At the r2SCAN meta-GGA level, Sr2ZrReO6 (Pmc21, orthorhombic) shows a calculated minimum direct energy gap of 1.73 eV.
According to HSE06 hybrid DFT, Tl2Ni3S4 (Fmmm, orthorhombic) has a calculated minimum direct energy gap of 1.54 eV.